Computed values

r²SCAN predicts that La7Zr [Fm-3m] has a mean Bader charge on lanthanum atoms of 0.15 e and a mean Bader charge on zirconium atoms of -1.07 e.
r²SCAN predicts that Y3ScMg12 [P4/mmm] has a mean Bader charge on yttrium atoms of 1.01 e, a mean Bader charge on scandium atoms of 0.86 e and a mean Bader charge on magnesium atoms of -0.32 e.
r2SCAN+rVV10 gives In11Te16 [P-4m2] a mean Bader charge on indium atoms of 0.89 e and a mean Bader charge on tellurium atoms of -0.61 e.
r²SCAN predicts that VWCr2 [Fm-3m] has a mean Bader charge on vanadium atoms of 0.75 e, a mean Bader charge on tungsten atoms of -0.75 e and a mean Bader charge on chromium atoms of 0.00 e.